Computed values

[r²SCAN+rVV10] orthorhombic Ni2Se3 (Pmmn): cell volume V (Z = 2) = 207.0 Å³
[DFT-r2SCAN] CsMnFeS3 (C2221): cell volume V = 645.8 Å³, number of atoms in the cell = 24, volume per atom = 26.91 Å³
[DFT-PBEsol] HfAgNiAl (P63mc): cell volume V = 127.3 Å³, number of atoms in the cell = 8
[WC] ZnPbSeTe (P3m1): cell volume V = 124.8 Å³, number of formula units Z = 1, volume per atom = 31.20 Å³
[SevenNet-0 (machine-learned potential)] monoclinic Ag4Cu3 (C2/m): cell volume V (Z = 2) = 215.9 Å³
[DFT (LDA)] orthorhombic TiNbGe2Si2 (F222): cell volume V = 349.6 Å³, number of formula units Z = 4
[DFT-r2SCAN] CuAlSn2P4 (I-4): cell volume V (Z = 2) = 352.5 Å³
[DFT-r2SCAN] orthorhombic ScGeBi (Cmcm): cell volume V (Z = 4) = 295.4 Å³